First-principles data

Ir6 Rh1 Sc1 (Fm-3m, #225) by r²SCAN → energy above hull 17 meV/atom, cohesive energy 6.90 eV/atom, states at Fermi level 0.65 per eV per atom, unenhanced Sommerfeld coefficient 12.24 mJ/(mol K²), density 18.63 g/cm³, formation energy with spin-orbit coupling -0.371 eV/atom
In3 Pd2 (P-3m1, #164) by r²SCAN → vibrational entropy (50 K) 30.5 J/(mol K), vibrational entropy (100 K) 86.0 J/(mol K), vibrational entropy (200 K) 161.5 J/(mol K), vibrational entropy (298 K) 209.5 J/(mol K), vibrational entropy (600 K) 295.5 J/(mol K), vibrational entropy (1000 K) 358.5 J/(mol K)